DFT results

compound; symmetry; functional; remark; enthalpy of formation [eV per atom]
CuAg3Mo2Te8; #22; SevenNet-0 (machine-learned potential); doubtful: it includes the strain energy of another functional's geometry; -0.06
Pd5Ag3; #69; DFT (r2SCAN); -; -0.05
LuCuSe2; #12; MS1; doubtful: it includes the strain energy of another functional's geometry; -1.19
MgCaZn3O5; #44; DFT-PBEsol; -; -1.97